Simulation summary

According to PBE, cubic HfO2 (Fm-3m) has a unit cell volume (12 atoms) of 128.6 Å³ and a volume per atom of 10.72 Å³.

At the PBE level, AlGa$_{5}$N$_{5}$P (Cm, #8) shows a unit cell volume of 309.9 Å³, a number of formula units Z of 2 and a volume per atom of 12.91 Å³.

At the r2SCAN level, Al$_{2}$MgO$_{4}$ (R32, #155) shows a unit-cell volume (hexagonal axes) of 329.3 Å³ and a number of formula units Z of 3.

At the r2SCAN level, Cu$_{3}$V$_{5}$Nb$_{2}$ (P4/mmm, #123) shows a unit cell volume of 142.1 Å³ and a number of atoms in the cell of 10.

At the r2SCAN level, Ba2WS5 (I4/mcm) shows a volume of the unit cell (Z = 4) of 786.2 Å³ and a volume per atom of 24.57 Å³.

According to r²SCAN+rVV10, Zn$_{4}$RbAs$_{3}$ (P4/mmm, #123) has a cell volume V (Z = 1) of 175.2 Å³.

According to OFR2, SnNiAuIn (P3m1, #156) has a cell volume V (Z = 1) of 76.93 Å³.

At the PET-OMAD-S (machine-learned potential) level, W3Pd2 (I4/mmm) shows a unit cell volume (Z = 2) of 150.7 Å³.

At the PET-OMat-S (machine-learned potential) level, ZnHgCdSe$_{3}$ (Cm, #8) shows a volume of the conventional unit cell (Z = 2) of 335.2 Å³.

At the r2SCAN level, RbCsH$_{2}$ (P4/mmm, #123) shows a conventional cell volume of 119.1 Å³ and a number of formula units Z of 1.

According to MACE-MPA-0 (machine-learned potential), LuTiAl2O6 (P4/mmm) has a unit cell volume (Z = 1) of 97.46 Å³.

At the PBE+D3 level, ZrSeS (P3m1) shows a volume of the conventional unit cell of 69.27 Å³, a number of atoms in the cell of 3 and a volume per atom of 23.09 Å³.

At the PBE level, WS$_{2}$ (P-3m1, #164) shows a cell volume V (Z = 1) of 62.85 Å³ and a volume per atom of 20.95 Å³.

At the r²SCAN+rVV10 level, Pt$_{2}$CuSe$_{4}$ (Fd-3m, #227) shows a unit cell volume of 1135 Å³ and a number of atoms in the cell of 56.

According to HSE06, orthorhombic perovskite InBiO$_{3}$ (Pna2$_{1}$, #33) has a volume of the conventional unit cell (20 atoms) of 283.5 Å³ and a volume per atom of 14.17 Å³.

At the PBEsol level, KHCl$_{2}$ (I4/mcm, #140) shows a conventional cell volume (16 atoms) of 366.6 Å³.

At the r2SCAN level, Zn$_{8}$Rh$_{2}$Ni (Immm, #71) shows a unit cell volume of 299.9 Å³ and a number of atoms in the cell of 22.

At the rigid-ion Morse (force field) level, TiMgO$_{3}$ (R-3c, #167) shows a unit cell volume (hexagonal axes, 30 atoms) of 310.3 Å³.

According to PET-OMat-S (machine-learned potential), SbCrF$_{6}$ (R-3, #148) (remark: doubtful: it relaxed to a cell whose proportions differ from the given one's by over 8%) has a cell volume (hexagonal axes) of 405.2 Å³, a number of atoms in the cell of 24 and a volume per atom of 16.89 Å³.

At the r²SCAN+rVV10 level, MnPb$_{2}$O$_{4}$ (P-42$_{1}$c, #114) shows a conventional cell volume (56 atoms) of 831.6 Å³ and a volume per atom of 14.85 Å³.

According to rev-vdW-DF2, CuAgBa$_{2}$Sb$_{2}$ (P-6m2, #187) has a unit cell volume (6 atoms) of 187.3 Å³.

At the r²SCAN+rVV10 level, Au$_{5}$K$_{2}$Cs$_{6}$Br$_{3}$ (P4/mmm, #123) shows a cell volume (16 atoms) of 567.4 Å³.

At the HSE06 level, Zr$_{5}$HfN$_{2}$ (C2, #5) shows a volume of the unit cell of 288.4 Å³, a number of formula units Z of 2 and a volume per atom of 18.02 Å³.

At the r2SCAN level, Sr$_{4}$GeS$_{5}$ (I4, #79) shows a cell volume V (20 atoms) of 532.5 Å³.